Calculated properties

compound; space group; method; remark; result
VAl; Pmma; r2SCAN; -; magnetic moment per formula unit 0.00 μB
trigonal Ti5HfAl2N9H2; P3m1; r2SCAN; -; total magnetic moment 0.00 μB/formula unit
trigonal intermetallic CoPdNi4; P3m1; PBEsol; another spin order may be lower; magnetic moment 4.52 μB/formula unit
orthorhombic Nb2TiON4; Cmc21; r2SCAN; -; net magnetic moment 0.00 μB per formula unit
tetragonal intermetallic Ni5AuIn2; I4/mmm; BEEF-vdW; -; total magnetic moment 0.30 μB/formula unit
hauerite (MnS2); Pa-3; revPBE+D3; "D3 may have made this false; in its own antiferromagnetic order"; net magnetic moment 0.00 μB/formula unit
monoclinic thallium copper vanadium sulfide (TlCu2VS4); P2; r2SCAN; -; total spin moment per formula unit 0.00 μB
tetragonal intermetallic Mn6Ru2Cu; I4/mmm; PBE; -; net moment per formula unit 0.00 μB
FeNi5; P-62m; PBEsol+SOC; another spin order may be lower; magnetic moment 5.77 μB per formula unit
hexagonal terbium nickel boride (TbNi4B); P6/mmm; r2SCAN; 4f moments left out; net magnetisation 0.00 μB per formula unit
Sm5Bi3; P63/mcm; r2SCAN; 4f moments left out; total spin moment per formula unit 0.50 μB
orthorhombic SCl (sulfur monochloride); Aea2; r2SCAN+rVV10; -; total spin moment 0.00 μB/formula unit
TaNbO4Br2; P21/m; r2SCAN+rVV10; -; magnetic moment 0.00 μB per formula unit
cubic intermetallic VCo2Pb; Fm-3m; LDA; another spin order may be lower; total magnetic moment 3.00 μB per formula unit
orthorhombic intermetallic Fe6Pd5Ni; Immm; r2SCAN+rVV10; -; magnetic moment 20.98 μB per formula unit
monoclinic intermetallic IrPd3Ni; Cm; PBEsol; another spin order may be lower; total magnetic moment 0.89 μB/formula unit